First-principles data

With DFT-r2SCAN, we obtain for TiNbB4 in #71 a N_3d(EF) of Ti in states/(eV·Ti atom) of 0.58, a N_4d(EF) of Nb in states/(eV·Nb atom) of 0.55 and a N_2p(EF) of B in states/(eV·B atom) of 0.065. With rVV10, we obtain for SnZr2S2Se4 in #5 (in the unit cell of SnPt2S2Se4) (remark: without LO-TO splitting) a highest optical phonon frequency at Γ of 294 cm-1.